Formula  Symmetry  Functional  Remark  Result
trigonal CdMg2Sb2  P3m1, #156  hybrid DFT (HSE06)  -  net moment per formula unit 0.00 μB
monoclinic Gd4B3C4  P2/m, #10  DFT (r2SCAN)  -  net magnetic moment 0.00 μB/formula unit
tetragonal CuEuSeF  P4/nmm, #129  MS-PBEl  -  total magnetic moment per formula unit 7.0 μB
tetragonal ZnFe4Ti3  P4/mmm, #123  DFT (r2SCAN)  -  net magnetic moment 4.68 μB/formula unit
trigonal VNbS3Te  P3m1, #156  MS-B86bl  another spin order may be lower  net magnetic moment 0.90 μB per formula unit
orthorhombic Ir5Mn  Cmmm, #65  PBEsol+SOC  -  total magnetic moment per formula unit 1.83 μB
orthorhombic HoSI  Pmmn, #59  DFT-LDA  other calculations of this phase find no net moment  total magnetic moment per formula unit 4.00 μB
hexagonal Fe2BP3O12  P6_3/m, #176  revTPSS  in its own antiferromagnetic order  total spin moment per formula unit 0.00 μB
Li6CoBr6Cl2  R-3m  r2SCAN+U  -  total spin moment 0.00 μB per formula unit
cubic FeCsO2  -  r2SCAN+rVV10  -  total spin moment 0.00 μB/formula unit
monoclinic SiF3  P2_1/c, #14  r2SCAN+rVV10  -  magnetic moment 0.00 μB/formula unit
FeSi2  P6/mmm  DFT (r2SCAN)  another spin order may be lower  net moment 2.83 μB per formula unit
monoclinic B4C  Cm, #8  DFT (r2SCAN)  -  net moment 0.00 μB per formula unit
Cs2Tc(PO4)2  P-3  DFT (r2SCAN)  -  total magnetic moment 0.00 μB/formula unit
trigonal HgSe  P-3m1, #164  r2SCAN+rVV10  -  total spin moment per formula unit 0.00 μB
triclinic Sn7PbBe8As12P4  P1, #1  r2SCANh  -  total spin moment 0.00 μB/formula unit